First-principles data

Compound; Space group; Functional; Energy offset ΔE to the next same-spin valence band [eV]
Na3NpSb2Se6; C2/m; r2SCAN+rVV10; 0.07
Tl2CuNiF6; P4/mmm; r2SCAN+U; 0.00
NaRaCuF6; P312; r²SCAN; 0.00
CrGeWO6; P42nm; r2SCAN+U; 0.21
Sr2UO4; Pbam; r2SCAN+U; 0.00
BiIn2CrO6; R3; r2SCAN+U; 0.12
CsNaFe2I8; P-3; r2SCAN+U+rVV10; 0.00
Ba2LaPuO6; P21/c; r²SCAN; 0.00
ZnMnTeO6; P-31c; r2SCAN+U; 0.05
RaEuBr4; C2/c; r2SCAN+rVV10; 0.00
Ca3Cd3CoO8; R-3m; r2SCAN+U; 0.00
Ba3Mn2NbO9; C2/m; r2SCAN+U; 0.48
KCaMnBr5; C2/c; r2SCAN+U+rVV10; 0.00
TlOsHCl6; Cm; r2SCAN+rVV10; 0.41
AuSe4S2Cl2; P-1; r2SCAN+rVV10; 0.46
MnCmGe2O7; Cmme; r2SCAN+U; 0.00
K2FeBr4; P-1; r2SCAN+U+rVV10; 0.00
Ag2HgAuCl6; P1; r2SCAN+rVV10; 0.31
Tl2USnS4; P2/m; r2SCAN+rVV10; 0.13
Rb2ScPuS4; P2/m; r2SCAN+rVV10; 0.00
Cu2V2O7 (copper divanadate); Fdd2; r²SCAN; 0.00
CsIn2TiCl6; C2/m; r2SCAN+U+rVV10; 0.71
NaNiZr2F11; C2/m; r2SCAN+U; 0.00
RbLiNpSe3; Cmcm; r2SCAN+rVV10; 0.00